Calculated properties

At the r²SCAN level, Zn3BeSi2O8 (R3) shows a mean linear thermal expansion coefficient at 300 K within the full quasi-harmonic approximation (r2SCAN) of 1.9 ppm/°C, a fraction of the positive contribution to thermal expansion canceled by modes with negative Grüneisen parameters at 300 K (r2SCAN) of 39 %, a min. directional CLTE (r2SCAN, 300 K) of 1.1 ppm/°C and a r2SCAN linear thermal expansion coefficient (LTEC) along the direction of maximum expansion at 300 K of 3.5 ppm/°C.